First-principles data

At the r²SCAN level, Ga replacing Al (Ga_{Al}) in AlY4S3 (space group Cmmm, #65) (substituted fraction x = 1/4) shows a substitution energy of -1.1 eV.
In experiments on MnCO3 (calcite, R-3c), the ordered moment is 5 μB (for Mn). At the HSE06 level, MnCO3 (manganese carbonate) (space group Pnma, #62) shows a sizes of the largest moments within atomic spheres (Mn) of 4.30 μB.
According to mBEEF, Ti2HfC3 (space group I4/mmm, #139) has a density of states within about 0.4 eV of the Fermi level of 0.133 states/eV per atom.
At the r2SCAN+rVV10 level, CeLi2Cl6 (space group P-31c, #163) shows a volume of 24 Å³/atom.
According to r²SCAN, Al3Ga2N5 (space group R3m, #160) has a volume of 11 Å³/atom.
At the r²SCAN level, AlAg4Ca (space group Cmmm, #65) (remark: metallic, and in good metals electrons carry most of the heat) shows a bulk over shear modulus of 2.57, a longitudinal sound speed of 4.14 km/s, a transverse sound speed of 2.10 km/s, a mean sound speed of 2.35 km/s, a Debye temperature of 258 K and a minimum lattice thermal conductivity of 0.63 W/(m K).
At the r²SCAN level, InAgZrSc (space group F-43m, #216) shows an electrons per atom (filled shells, Sc 3d) of 1.8, a band centre from the Fermi level (filled shells, Sc 3d) of -1.64 eV, an electrons per atom (filled shells, Zr 4d) of 3.1, a band centre from the Fermi level (filled shells, Zr 4d) of -1.81 eV, an electrons per atom (filled shells, Ag 4d) of 9.7 and a band centre from the Fermi level (filled shells, Ag 4d) of -5.26 eV.
At the r2SCAN+rVV10 level, La2SbP (space group R-3m, #166) shows a quadrupole coupling size (Sb) of 2.68 MHz, a highest NQR line (Sb) of 0.803 MHz, a field gradient Vzz (P) of -0.31 ×10²¹ V/m² and a field gradient's asymmetry (P) of 0.00.